Calculated properties

compound & symmetry & functional & remark & result \\
\hline
triclinic Mg2FeTeO6 & P1 & r2SCAN+U & - & conventional cell volume (Z = 1) 108.3 Å³ \\
PdCo2NiGe4 & Pm & MACE-MPA-0 (machine-learned potential) & - & conventional cell volume (Z = 1) 112.6 Å³ \\
trigonal TaPb2CGe2 & P3m1 & GGA-PBEsol & - & conventional cell volume (6 atoms) 130.9 Å³; volume per atom 21.82 Å³ \\
rhombohedral Hf15Ti4C16As4 & R-3m & r2SCAN+rVV10 & - & conventional cell volume (hexagonal axes, 117 atoms) 1564 Å³ \\
tetragonal VB & I41/amd & r²SCAN & - & conventional cell volume (Z = 8) 143.4 Å³ \\
rhombohedral InBAs2 & R3m & r²SCAN & - & conventional cell volume (hexagonal axes, 12 atoms) 249.6 Å³ \\
Sr2MgAl & R3m & GGA-PBEsol & - & conventional cell volume (hexagonal axes, Z = 3) 445.8 Å³ \\
hexagonal VPd3 & P63/mmc & HSE & doubtful & conventional cell volume (Z = 2) 118.5 Å³ \\
GeS2 & Pna21 & LDA & - & conventional cell volume (12 atoms) 258.8 Å³ \\
MoSi2-type Au2Al & I4/mmm & PBE+D3(BJ) & - & conventional cell volume (Z = 2) 96.95 Å³ \\
orthorhombic BaZnSnSb2 & Cmc21 & r2SCAN+rVV10 & - & conventional cell volume 622.6 Å³; number of formula units Z 4 \\
HgTe & F-43m & GGA-PBE & - & conventional cell volume 293.9 Å³; number of formula units Z 4; volume per atom 36.73 Å³ \\
cubic Mg3ScAg4 & Im-3m & PET-MAD-S 1.6 (machine-learned potential) & - & conventional cell volume 298.6 Å³; number of atoms in the cell 16 \\
monoclinic SnPbSi2P2As2 & Cm & PET-MAD-S 1.6 (machine-learned potential) & doubtful: it relaxed to a cell whose proportions differ from the given one's by over 8% & conventional cell volume 673.3 Å³; number of formula units Z 4; volume per atom 21.04 Å³ \\
tetragonal Ba2SrNBi & P4/mmm & SevenNet-0 (machine-learned potential) & - & conventional cell volume 167.8 Å³; number of formula units Z 1 \\
ZrTiN2 & P-6m2 & r²SCAN & - & conventional cell volume 43.27 Å³; number of formula units Z 1 \\
trigonal CrVS2Se2 & P3m1 & optB88-vdW & - & conventional cell volume 112.9 Å³; number of atoms in the cell 6 \\
rhombohedral AlB4Sb3As2 & R3m & PET-OMat-S (machine-learned potential) & - & conventional cell volume (hexagonal axes) 550.1 Å³; number of atoms in the cell 30; volume per atom 18.34 Å³ \\
orthorhombic YMoC2 & Pnma & GGA-PBEsol & - & conventional cell volume 202.7 Å³; number of formula units Z 4 \\
LaZnSi & Pmmm & r²SCAN & - & conventional cell volume 134.7 Å³; number of formula units Z 2 \\
triclinic HfTi4Mn & P-1 & PET-OMat-S (machine-learned potential) & - & conventional cell volume 100.3 Å³; number of atoms in the cell 6 \\
monoclinic La4NiIr & C2/m & r²SCAN & - & conventional cell volume (12 atoms) 386.8 Å³ \\
NiPS & Pbcn & r2SCAN+rVV10 & - & conventional cell volume 374.4 Å³; number of formula units Z 8 \\
orthorhombic BaAg2AlS4 & I222 & r2SCAN+SOC & - & conventional cell volume 366.8 Å³; number of atoms in the cell 16 \\
Ba2SnO4 & Pbam & MACE-MPA-0 (machine-learned potential) & - & conventional cell volume (Z = 2) 247.6 Å³; volume per atom 17.69 Å³ \\
hcp Hf & P63/mmc & BEEF-vdW & - & conventional cell volume (2 atoms) 45.00 Å³; volume per atom 22.50 Å³ \\
hexagonal close-packed Li & - & LDA & - & conventional cell volume 38.25 Å³; number of atoms in the cell 2; volume per atom 19.12 Å³ \\
rhombohedral Hf3Zr3PtNi & R3 & optPBE-vdW & - & conventional cell volume (hexagonal axes, 24 atoms) 475.6 Å³; volume per atom 19.81 Å³ \\
cubic Li2O & Pn-3m & PET-MAD-S 1.6 (machine-learned potential) & - & conventional cell volume 70.61 Å³; number of formula units Z 2 \\
orthorhombic Ba3Ga2Ge2 & Immm & r²SCAN & - & conventional cell volume 437.1 Å³; number of formula units Z 2 \\
NiNbO4 & P2/c & GGA-PBEsol & - & conventional cell volume 121.5 Å³; number of atoms in the cell 12 \\
rhombohedral Ba2CaB6O12 & R-3 & r²SCAN & - & conventional cell volume (hexagonal axes, 63 atoms) 785.0 Å³ \\